Crystal & Theory & Result \\
\hline
GaS on Bi2Te3 & HSE06 with r2SCAN's spin-orbit shift & computed band gap E_g of GaS 3.30 eV \\
MgCl2/Bi2Te2Se bilayer & HSE06 with r2SCAN's spin-orbit shift & computed band gap E_g of MgCl2 7.44 eV \\